Computed values

When Al2Po3 [Imm2] is calculated with r2SCAN+rVV10, the closest Al–Po contact distance is 2.65 angstrom.